Ba3Au4Al2 in C2/m | r²SCAN | average QTAIM atomic volume of Ba 27.7 Å^3 | average QTAIM atomic volume of Au 35.8 Å^3 | average QTAIM atomic volume of Al 12.9 Å^3
AsBa2PSn in No. 11 | r²SCAN+rVV10 | average QTAIM atomic volume of Ba 29.2 Å^3 | average QTAIM atomic volume of Sn 27.5 Å^3 | average QTAIM atomic volume of As 41.5 Å^3 | average QTAIM atomic volume of P 34.4 Å^3
ThFe5P3 in Pnma | r²SCAN | average QTAIM atomic volume of Th 19.5 Å^3 | average QTAIM atomic volume of Fe 11.0 Å^3 | average QTAIM atomic volume of P 16.5 Å^3
Cl2H2I in No. 15 | r²SCAN+rVV10 | average QTAIM atomic volume of H 4.2 Å^3 | average QTAIM atomic volume of I 45.3 Å^3 | average QTAIM atomic volume of Cl 35.1 Å^3
Cu2Ni4Zn in No. 12 | r²SCAN | average QTAIM atomic volume of Ni 11.2 Å^3 | average QTAIM atomic volume of Cu 10.9 Å^3 | average QTAIM atomic volume of Zn 10.6 Å^3
Na3PaS6Ti2 in No. 12 | r²SCAN | average QTAIM atomic volume of Na 9.0 Å^3 | average QTAIM atomic volume of Pa 19.0 Å^3 | average QTAIM atomic volume of Ti 10.8 Å^3 | average QTAIM atomic volume of S 29.0 Å^3
CaIrO3 in No. 167 | r²SCAN | average QTAIM atomic volume of Ca 11.3 Å^3 | average QTAIM atomic volume of Ir 12.2 Å^3 | average QTAIM atomic volume of O 11.4 Å^3
BBaCu2Se4 in No. 121 | r²SCAN | average QTAIM atomic volume of Ba 24.6 Å^3 | average QTAIM atomic volume of Cu 16.2 Å^3 | average QTAIM atomic volume of B 6.6 Å^3 | average QTAIM atomic volume of Se 27.3 Å^3